{"formula": "AlIrTiMg", "sg": "F-43m", "case": "(001) in-plane biaxial strain of +0.8%", "xc": "PBEsol on HSE06 bands + spin-orbit coupling", "remark": "doubtful: the differences between the cells may be largely numerical noise or rounding", "hole mobility at 300 K (mean over directions) [cm²/(V s)]": 76.57, "hole mobility at 300 K (in the strained plane, on average) [cm²/(V s)]": 75.53, "hole mobility at 300 K (normal to the strained plane) [cm²/(V s)]": 78.63}